Calculated properties

- CdRbCs$_{2}$H$_{5}$ (I4/mcm): hybrid DFT (HSE06) calculated band gap 3.5 eV